{"compound": "KNaTe", "space_group": "P-62m", "method": "r2SCAN+D4", "energy of formation [eV per atom]": -1.17}
{"compound": "K2BeH4", "space_group": "Pnma", "method": "r²SCAN", "energy of formation [eV per atom]": -0.38}
{"compound": "Co2TaO5", "space_group": "P-1", "method": "r2SCAN+U", "energy of formation [eV per atom]": -2.05}
{"compound": "TiMoC", "space_group": "Cm", "method": "GGA-PBEsol", "energy of formation [eV per atom]": -0.54}
{"compound": "GaAl5P3As3", "space_group": "P3m1", "method": "PET-OMAD-S (machine-learned potential)", "energy of formation [eV per atom]": -0.47}
{"compound": "La2MgPtSe5", "space_group": "I4/mcm", "method": "r2SCAN+rVV10", "energy of formation [eV per atom]": -1.46}
{"compound": "YRh2Al2", "space_group": "I4/mmm", "method": "r2SCAN+rVV10", "remark": "doubtful: it includes the strain energy of another functional's geometry", "energy of formation [eV per atom]": -0.91}
{"compound": "Ti6AlGe", "space_group": "P-6m2", "method": "r²SCAN", "energy of formation [eV per atom]": -0.36}
{"compound": "Sr2Pt2Cu", "space_group": "Immm", "method": "r²SCAN", "energy of formation [eV per atom]": -0.72}
{"compound": "MnZn", "space_group": "Fd-3m", "method": "r²SCAN", "energy of formation [eV per atom]": -0.10}
{"compound": "Mg2YBiO6", "space_group": "R3", "method": "r²SCAN", "energy of formation [eV per atom]": -2.54}
{"compound": "alpha-Ta2C", "space_group": "P-3m1", "method": "r²SCAN", "energy of formation [eV per atom]": -0.69, "observed": "formation enthalpy -48.5 kcal/mol (298 K)"}
{"compound": "Mg2Ga3Al2", "space_group": "P-1", "method": "r²SCAN", "energy of formation [eV per atom]": 0.03}
{"compound": "Ba0.3Sr2.7V2O8", "space_group": "R-3m", "system": "randomly substituted solid solution", "method": "r²SCAN", "remark": "The cell didn't keep the structure that is given, since the atoms of one kind of site moved 0.20 Å together, so its values are those of a distorted form", "energy of formation [eV per atom]": -3.12}
{"compound": "Mg2HgSnSe4", "space_group": "Pmm2", "method": "GGA-PBEsol", "energy of formation [eV per atom]": -0.73}
{"compound": "SrTiAsF", "space_group": "P4/nmm", "method": "r²SCAN", "energy of formation [eV per atom]": -2.27}
{"compound": "TiNbAl2", "space_group": "P4/mmm", "method": "LDA", "energy of formation [eV per atom]": -0.39}
{"compound": "PdCu2Sb2", "space_group": "P21/c", "method": "r2SCAN+rVV10", "energy of formation [eV per atom]": -0.09}
{"compound": "Pt2Ge3", "space_group": "P21/m", "method": "r²SCAN", "energy of formation [eV per atom]": -0.36}
{"compound": "CaZn2O3", "space_group": "Pnma", "method": "r²SCAN", "energy of formation [eV per atom]": -2.04}
{"compound": "MoWPd2Pt2", "space_group": "Pmm2", "method": "rSCAN", "remark": "doubtful: it includes the strain energy of another functional's geometry", "energy of formation [eV per atom]": -0.24}
{"compound": "Co2Rh", "space_group": "Fd-3m", "method": "r²SCAN", "energy of formation [eV per atom]": -0.03}
{"compound": "BaAgF5", "space_group": "C2/c", "method": "r²SCAN", "energy of formation [eV per atom]": -2.48}
{"compound": "CoRh2Pt", "space_group": "I-4m2", "method": "r²SCAN", "energy of formation [eV per atom]": -0.04}
{"compound": "YSc3Pd4", "space_group": "P4/mmm", "method": "HSE", "remark": "doubtful: it includes the strain energy of another functional's geometry", "energy of formation [eV per atom]": -1.03}
{"compound": "Ti3B4Bi2", "space_group": "Immm", "method": "r2SCAN+rVV10", "energy of formation [eV per atom]": -0.68}
{"compound": "LaMgInSn", "space_group": "Pmmm", "method": "r²SCAN", "energy of formation [eV per atom]": -0.55}
{"compound": "TaW3", "space_group": "Fm-3m", "method": "r²SCAN", "energy of formation [eV per atom]": -0.09}
{"compound": "TiSiO4 (titanium orthosilicate)", "space_group": "I-4", "method": "GGA-PBEsol", "energy of formation [eV per atom]": -2.96}
{"compound": "YSc2GeC", "space_group": "P4/mmm", "method": "r²SCAN", "energy of formation [eV per atom]": -0.77}
{"compound": "Sr3Ca2(PO4)3F", "space_group": "P1", "method": "r²SCAN", "energy of formation [eV per atom]": -3.26}
{"compound": "BaO2 (barium peroxide)", "space_group": "Immm", "method": "GGA-PBEsol", "energy of formation [eV per atom]": -1.92, "observed": "BaO2 (I4/mmm): formation enthalpy -629.7 kJ/mol (298 K)"}